Simulation summary

- monoclinic digallium tetrabromide (space group C2/m): DFT-LDA cell volume (12 atoms) 347.8 Å³
- zinc-blende GaBi (space group F-43m): PET-OMat-S (machine-learned potential) cell volume (Z = 4) 271.1 Å³
- Co2Cu2Ni (space group C2/m): r2SCAN+rVV10 cell volume (10 atoms) 108.9 Å³
- tetragonal Ca-Mg-Al compound CaMg2Al2 (space group I4/mmm): HSE06 hybrid DFT cell volume (10 atoms) 241.6 Å³, volume per atom 24.16 Å³
- tetragonal hafnium zirconium niobium sulfide HfZr2NbS8 (space group I4/mmm): MACE-MPA-0 (machine-learned potential) cell volume (Z = 2) 477.4 Å³
- tetragonal sodium lithium sulfate (space group I-4): DFT-LDA cell volume 178.0 Å³, number of atoms in the cell 14
- tetragonal Ba-Rh-Zn compound BaRh2Zn2 (space group I4/mmm): r2SCAN meta-GGA cell volume 203.2 Å³, number of atoms in the cell 10
- trigonal mercury lead selenide HgPbSe2 (space group P3m1): WC cell volume (4 atoms) 133.4 Å³
- cubic magnesium nickel sulfide MgNi3S4 (space group P-43m): MACE-MPA-0 (machine-learned potential) cell volume 150.4 Å³, number of formula units Z 1, volume per atom 18.79 Å³
- orthorhombic MgLi2SiS2Se2 (space group Fmm2): DFT (PBEsol) cell volume 689.4 Å³, number of atoms in the cell 32
- monoclinic KGeWO5 (space group C2/c): r2SCAN+U cell volume 435.2 Å³, number of formula units Z 4, volume per atom 13.60 Å³
- Pb2ZrTiO6 (space group Pmm2): DFT-LDA cell volume (10 atoms) 131.7 Å³, volume per atom 13.17 Å³